Calculated properties

## Mn₂Co₂MgO₈ (Imm2)
r2SCAN results
remark: the magnetic order is undecided
maximum local moment m_max: 2.52 μ_B
μ_0M_s: 0.53 T
energetic preference for ferromagnetism over the lowest-lying alternative ordering: -2 meV per magnetic atom

## Mn₄CuSbTe₃ (Cm)
r2SCAN+rVV10 results
maximum local moment m_max: 4.17 μ_B
μ_0M_s: 0.00 T
energetic preference for ferromagnetism over the lowest-lying alternative ordering: -330 meV per magnetic atom